Calculated properties

compound, space group, functional, remark, result
Sm2Pt6P3, I41/amd, r2SCAN, 4f levels left out, energy above hull 1 meV/atom; states at Fermi level 0.47 per eV per atom; unenhanced Sommerfeld coefficient 12.2 mJ/(mol K²); density 13.48 g/cm³; formation energy with spin-orbit coupling -1.068 eV/atom
In2 Se1 Sn1, No. 122, r²SCAN+rVV10, -, energy above hull 54 meV/atom; cohesive energy 3.15 eV/atom; states at Fermi level 0.002 per eV per atom; unenhanced Sommerfeld coefficient 0.024 mJ/(mol K²); density 5.45 g/cm³; formation energy with spin-orbit coupling -0.283 eV/atom
Ba1 Ca10 Sr2, No. 69, r2SCAN, -, energy above hull 90 meV/atom; cohesive energy 1.95 eV/atom; states at Fermi level 0.95 per eV per atom; unenhanced Sommerfeld coefficient 29.2 mJ/(mol K²); density 1.84 g/cm³
Cu2 Y5 Zn1, No. 140, r2SCAN, -, energy above hull 49 meV/atom; cohesive energy 3.91 eV/atom; states at Fermi level 1.15 per eV per atom; unenhanced Sommerfeld coefficient 21.76 mJ/(mol K²); density 5.40 g/cm³
Ba2 Ge3 Mg4 Sn1, No. 115, r2SCAN, -, energy above hull 29 meV/atom; cohesive energy 3.11 eV/atom; states at Fermi level 0.20 per eV per atom; unenhanced Sommerfeld coefficient 4.7 mJ/(mol K²); density 4.58 g/cm³; formation energy with spin-orbit coupling -0.534 eV/atom
Ga4 Mo1 Rh5, No. 123, r2SCAN, -, energy above hull 20 meV/atom; cohesive energy 5.02 eV/atom; states at Fermi level 0.43 per eV per atom; unenhanced Sommerfeld coefficient 10.1 mJ/(mol K²); density 10.77 g/cm³
Co2PdGa3, P4/mmm, r2SCAN, -, energy above hull 41 meV/atom; cohesive energy 3.98 eV/atom; states at Fermi level 0.35 per eV per atom; unenhanced Sommerfeld coefficient 4.98 mJ/(mol K²); density 9.49 g/cm³
BaMg4In2, R-3m, r2SCAN, -, energy above hull 18 meV/atom; cohesive energy 2.24 eV/atom; states at Fermi level 0.40 per eV per atom; unenhanced Sommerfeld coefficient 6.58 mJ/(mol K²); density 3.91 g/cm³
H2 Pa1 Te1, No. 59, r2SCAN, -, energy above hull 0.0 meV/atom; cohesive energy 4.08 eV/atom; states at Fermi level 0.09 per eV per atom; unenhanced Sommerfeld coefficient 0.84 mJ/(mol K²); density 9.61 g/cm³; formation energy with spin-orbit coupling -0.754 eV/atom
LuPdGa, Pnma, r2SCAN, -, energy above hull 0.0 meV/atom; cohesive energy 4.67 eV/atom; states at Fermi level 0.50 per eV per atom; unenhanced Sommerfeld coefficient 3.51 mJ/(mol K²); density 10.44 g/cm³
Nb1 Ta10, No. 12, r2SCAN, -, energy above hull 9 meV/atom; cohesive energy 7.82 eV/atom; states at Fermi level 1.24 per eV per atom; unenhanced Sommerfeld coefficient 32.2 mJ/(mol K²); density 15.91 g/cm³; formation energy with spin-orbit coupling -0.001 eV/atom
Cs1 Ge1 I8 Mn2, No. 12, r²SCAN+U+rVV10, -, energy above hull 115 meV/atom; states at Fermi level 0.14 per eV per atom; unenhanced Sommerfeld coefficient 3.8 mJ/(mol K²); density 4.49 g/cm³; formation energy with spin-orbit coupling -0.712 eV/atom